{"compound": "cubic CsGeBr3", "space_group": "Pm-3m, No. 221", "system": "at the lattice parameters of CsCdBr3", "method": "PBE+D3(BJ)+SOC", "remark": "doubtful: the gap is so narrow that the bands may be inverted", "reciprocal of the direction-averaged inverse hole effective mass [m₀]": 0.039}
{"compound": "rock-salt SrS", "space_group": "Fm-3m", "system": "+2.4% uniaxial strain along [111]", "method": "DFT-r2SCAN", "reciprocal of the direction-averaged inverse hole effective mass [m₀]": 0.565}